HfAs2 in Pnma, (210) surface by r2SCAN (remark: on (210), with the saddle 0.56 eV below the gas) => Ea(H₂O(g) dissociative adsorption, r2SCAN) 0.00 eV